Within r²SCAN, YbRe3O12 in P63/m is found to have a unit cell volume (32 atoms) of 522.6 Å³.
Within r2SCAN+rVV10, Ge$_2$TeS$_6$ in P2 is found to have a volume of the unit cell of 230.1 Å³ and a number of formula units Z of 1.
bismuth-II was studied in GGA-PBEsol, where its volume of the unit cell equals 129.2 Å³ and its number of atoms in the cell equals 4.
Within r2SCAN+U+rVV10, Tl$_2$FeSnCl$_6$ in P$\bar{1}$ is found to have a unit cell volume of 272.3 Å³ and a number of atoms in the cell of 10.
Within r²SCAN, Ga3Al2As3Te3 in P31m is found to have a volume of the unit cell of 294.5 Å³ and a number of atoms in the cell of 11.
Sr6SeSTe4 in C2/m, monoclinic was studied in GGA-PBEsol, where its unit-cell volume equals 797.9 Å³ and its number of atoms in the cell equals 24.
Ag$_3$NbSe$_4$ in P$\bar{4}$3m was studied in GGA-PBEsol, where its unit cell volume equals 225.1 Å³ and its number of formula units Z equals 1.
Within GGA-PBEsol, TaNb$_3$ in Pm$\bar{3}$n is found to have a unit cell volume of 143.7 Å³, a number of formula units Z of 2 and a volume per atom of 17.97 Å³.
F in C2/m was studied in r2SCAN+rVV10, where its cell volume (4 atoms) equals 50.16 Å³.
Within r²SCAN, cubic barium bismuthate in Fm$\bar{3}$m is found to have a volume of the unit cell (40 atoms) of 669.2 Å³ and a volume per atom of 16.73 Å³.
TeI4 in I41/amd was studied in r2SCAN+rVV10, where its volume of the unit cell equals 3366 Å³, its number of atoms in the cell equals 80 and its volume per atom equals 42.07 Å³.
MgNi2P in Pnma was studied in GGA-PBEsol, where its cell volume equals 199.2 Å³ and its number of atoms in the cell equals 16.
Within rev-vdW-DF2, BePbF4 in Pnma is found to have a unit cell volume (Z = 4) of 350.8 Å³.
Within r2SCAN+U+rVV10, RbMn(OH)$_4$ in P$\bar{1}$ is found to have a cell volume V of 112.0 Å³ and a number of formula units Z of 1.
Within r²SCAN, Sr$_2$Sc in R$\bar{3}$m is found to have a cell volume (hexagonal axes, 9 atoms) of 380.4 Å³.
Within r²SCAN, CmZnAl$_3$ in I4mm is found to have a unit cell volume (10 atoms) of 191.0 Å³ and a volume per atom of 19.10 Å³.